Calculated properties

CdMg3O4 in P3m1, no. 156
functional: PBE
volume of the conventional unit cell (8 atoms): 106.6 Å³
volume per atom: 13.32 Å³

KCoSe2 in R-3m, no. 166
functional: PET-OMat-S (machine-learned potential)
conventional cell volume (hexagonal axes): 261.2 Å³
number of formula units Z: 3

MgHgZnCdTe4 in Cm, no. 8
functional: r2SCAN+D4+SOC
unit cell volume: 523.6 Å³
number of atoms in the cell: 16

Y3GaN in Pm-3m, no. 221
functional: r2SCAN+rVV10
conventional cell volume (5 atoms): 105.3 Å³

NaN4 in I41/amd, no. 141
functional: r2SCAN+rVV10
unit-cell volume: 280.0 Å³
number of atoms in the cell: 20
volume per atom: 14.00 Å³

HfSe3 in P21/m, no. 11
functional: HSE06+D3(BJ)
volume of the unit cell (8 atoms): 178.0 Å³
volume per atom: 22.25 Å³

Ba3Ga2WO9 in P-3m1, no. 164
functional: r2SCAN
conventional cell volume (15 atoms): 193.8 Å³

ScInSe3 in R3m, no. 160
functional: r2SCAN+rVV10
unit cell volume (hexagonal axes): 396.8 Å³
number of atoms in the cell: 15